Calculations on a neutral native ruthenium interstitial (Ru<sub>i</sub>) in LaRu<sub>3</sub>Ta<sub>2</sub> (P4/mmm, No. 123) (24-atom cell) with rev-vdW-DF2 yield a near-Fermi-level density of states (DOS, window half-width ≈ 0.4 eV) of 0.638 states/eV per atom.

With TM, we obtain for a neutral rhodium vacancy (VRh) (next to 4 Hf, 1 Mg and 3 Zn) in Hf<sub>2</sub>MgRh<sub>4</sub>Zn (R-3m, No. 166) (32-atom cell) a near-Fermi-level density of states (DOS, window half-width ≈ 0.4 eV) of 0.361 states/eV per atom.

Calculations on MoNi<sub>5</sub> (Cmmm, No. 65) with LDA yield a near-Fermi-level density of states (DOS, window half-width ≈ 0.4 eV) of 1.068 states/eV per atom.

With r²SCAN, we obtain for neutral interstitial oxygen (O<sub>i</sub>) in CHf<sub>4</sub>N<sub>7</sub>Zr<sub>4</sub> (Cm, No. 8) (48-atom cell) a near-Fermi-level density of states (DOS, window half-width ≈ 0.4 eV) of 0.269 states/eV per atom.

Calculations on Al<sub>2</sub>RuSc<sub>3</sub> (P4/mmm, No. 123) with vdW-DF-cx yield a near-Fermi-level density of states (DOS, window half-width ≈ 0.4 eV) of 0.405 states/eV per atom.

With v2-sregTM, we obtain for Nb6WIr (Amm2) a near-Fermi-level density of states (DOS, window half-width ≈ 0.4 eV) of 0.691 states/eV per atom.

With r²SCAN, we obtain for Ni<sub>8</sub>Si (I4/mmm, No. 139) a near-Fermi-level density of states (DOS, window half-width ≈ 0.4 eV) of 0.961 states/eV per atom, a spin polarisation near the Fermi level of -56.20 % and a maximum atom-resolved spin moment of 0.556 μB.

With r2SCAN+D3(BJ)-ATM, we obtain for Mg2InBi (P4/mmm) a near-Fermi-level density of states (DOS, window half-width ≈ 0.4 eV) of 0.331 states/eV per atom.

Calculations on AsPdZr (P31m, No. 157) with r²SCAN yield a near-Fermi-level density of states (DOS, window half-width ≈ 0.4 eV) of 0.576 states/eV per atom.

Calculations on a neutral scandium-on-iridium antisite (ScIr) in Ir<sub>2</sub>NiSc<sub>3</sub>Sn<sub>3</sub> (P31m, No. 157) (27-atom cell) with r²SCAN yield a near-Fermi-level density of states (DOS, window half-width ≈ 0.4 eV) of 0.376 states/eV per atom.

Calculations on RuZr<sub>15</sub> (Pm-3m, No. 221) with GGA-PBEsol yield a near-Fermi-level density of states (DOS, window half-width ≈ 0.4 eV) of 1.418 states/eV per atom.

Calculations on neutral interstitial carbon (C<sub>i</sub>) in AuIn<sub>8</sub>Y<sub>2</sub> (P4/mmm, No. 123) (33-atom cell) with HSE06 yield a near-Fermi-level density of states (DOS, window half-width ≈ 0.4 eV) of 0.350 states/eV per atom.

Calculations on Cu<sub>2</sub>MgSi<sub>2</sub>Sr (P-3m1, No. 164) with LDA yield a near-Fermi-level density of states (DOS, window half-width ≈ 0.4 eV) of 0.387 states/eV per atom.

With HSE06, we obtain for a zinc-for-indium substitution (ZnIn) in AgInSe<sub>2</sub> (R-3m, No. 166) (14.3% Zn) a near-Fermi-level density of states (DOS, window half-width ≈ 0.4 eV) of 0.292 states/eV per atom.

Calculations on a silver-for-sodium substitution (AgNa) in Au<sub>3</sub>LiNa<sub>2</sub> (P6<sub>3</sub>/mmc, No. 194) (1 in 12) with BLYP yield a near-Fermi-level density of states (DOS, window half-width ≈ 0.4 eV) of 0.251 states/eV per atom.

With r²SCAN, we obtain for Hf<sub>2</sub>PTe<sub>2</sub> (C2/m, No. 12) a near-Fermi-level density of states (DOS, window half-width ≈ 0.4 eV) of 0.295 states/eV per atom.

Calculations on a neutral tantalum-on-niobium antisite (TaNb) (site 3 of 3) in Hf<sub>4</sub>N<sub>8</sub>Nb<sub>3</sub>Ta (Pm, No. 6) (32-atom cell) with HSE06 yield a near-Fermi-level density of states (DOS, window half-width ≈ 0.4 eV) of 0.182 states/eV per atom.

With LDA, we obtain for a neutral germanium vacancy (VGe) (9-fold site) in Ge<sub>3</sub>Ti<sub>5</sub> (Fmmm, No. 69) (32-atom cell) a near-Fermi-level density of states (DOS, window half-width ≈ 0.4 eV) of 1.139 states/eV per atom.

With BLYP, we obtain for a neutral beryllium vacancy (VBe) (14-fold site) in Be<sub>12</sub>Nb (I4/mmm, No. 139) (52-atom cell) a near-Fermi-level density of states (DOS, window half-width ≈ 0.4 eV) of 0.224 states/eV per atom.

Calculations on AlPd<sub>2</sub>Sn (P2<sub>1</sub>/c, No. 14) with r2SCAN+D3(BJ)-ATM yield a near-Fermi-level density of states (DOS, window half-width ≈ 0.4 eV) of 0.262 states/eV per atom.

Calculations on FeCo2Ni9 (P4/mmm) (at 8 GPa) with HSE06 (remark: doubtful: the cells may be in different spin or electronic states, so their differences needn't come from the stated change) yield a near-Fermi-level density of states (DOS, window half-width ≈ 0.4 eV) of 0.261 states/eV per atom, a spin polarisation near the Fermi level of -17.77 % and a maximum atom-resolved spin moment of 3.396 μB.

With GGA-PBEsol, we obtain for a lead-for-tin substitution (PbSn) in CoSn<sub>2</sub>Ta<sub>6</sub> (P31m, No. 157) (1 in 6) a near-Fermi-level density of states (DOS, window half-width ≈ 0.4 eV) of 0.678 states/eV per atom.

With HSE06, we obtain for GaIn<sub>2</sub>P<sub>3</sub>Y<sub>6</sub> (C2/m, No. 12) (+1% biaxial strain in the (010) plane) a near-Fermi-level density of states (DOS, window half-width ≈ 0.4 eV) of 0.379 states/eV per atom, a strain energy of 2.139 meV/atom and an average in-plane stress (σ<sub>xx</sub> + σ<sub>yy</sub>)/2 (tensile > 0) of 1.279 GPa.

With LDA, we obtain for Sn2Si4C3Ge3 (Pmm2) a near-Fermi-level density of states (DOS, window half-width ≈ 0.4 eV) of 0.061 states/eV per atom.

Calculations on Sr2Au (Fm-3m) with HSE06 yield a near-Fermi-level density of states (DOS, window half-width ≈ 0.4 eV) of 0.791 states/eV per atom.

With GGA-PBEsol, we obtain for Sn substituting for Si in Ir2Ni4GaSi (P-4m2) (1 in 4) a near-Fermi-level density of states (DOS, window half-width ≈ 0.4 eV) of 1.068 states/eV per atom, a spin polarisation near the Fermi level of -17.45 %, a total spin moment m<sub>s</sub> of the cell of 5.412 μB and a maximum atom-resolved spin moment of 0.455 μB.

With r²SCAN, we obtain for ScZn<sub>2</sub> (P-62m, No. 189) a near-Fermi-level density of states (DOS, window half-width ≈ 0.4 eV) of 0.480 states/eV per atom and a structural energy difference relative to the P6/mmm form of 17.71 meV/atom.

Calculations on a silver-for-rhodium substitution (AgRh) in PtRhY (C2/m, No. 12) (1 in 12) with r2SCAN+SOC yield a near-Fermi-level density of states (DOS, window half-width ≈ 0.4 eV) of 0.700 states/eV per atom.

Calculations on LaAuGa (Imm2) with r2SCAN-L yield a near-Fermi-level density of states (DOS, window half-width ≈ 0.4 eV) of 0.510 states/eV per atom.

Calculations on TaNbW2Se8 (P3m1) with rVV10 yield a near-Fermi-level density of states (DOS, window half-width ≈ 0.4 eV) of 0.402 states/eV per atom.

With GGA-PBEsol, we obtain for a cobalt-for-palladium substitution (CoPd) (14-fold site) in MgP<sub>2</sub>Pd<sub>5</sub>Y (P4/mmm, No. 123) (1 in 20) a near-Fermi-level density of states (DOS, window half-width ≈ 0.4 eV) of 0.365 states/eV per atom, a spin polarisation near the Fermi level of -24.92 %, a total spin moment m<sub>s</sub> of the cell of 0.682 μB and a maximum atom-resolved spin moment of 1.058 μB.

With GFN1-xTB (tight binding), we obtain for Mo<sub>3</sub>NbS<sub>3</sub>Se<sub>5</sub> (P3m1, No. 156) (at 1 GPa) (remark: doubtful: it relaxed to a cell whose proportions differ from the given one's by over 8%) a near-Fermi-level density of states (DOS, window half-width ≈ 0.4 eV) of 0.319 states/eV per atom.